{"formula": "GdRh3C", "sg": "Pm-3m, cubic", "xc": "PET-OMat-S (machine-learned potential)", "cell volume (Z = 1) [Å³]": 73.35}
{"formula": "Pd2Ni3Sn2", "sg": "R-3m, rhombohedral", "xc": "DFT (r2SCAN)", "cell volume (hexagonal axes, Z = 3) [Å³]": 306.5}
{"formula": "Mg2NiBr6", "sg": "C2/m", "xc": "rVV10", "cell volume [Å³]": 466.4, "number of atoms in the cell": 18}
{"formula": "ScNi6Si4", "sg": "P-6m2, hexagonal", "xc": "DFT (r2SCAN)", "cell volume (11 atoms) [Å³]": 132.3, "volume per atom [Å³]": 12.03}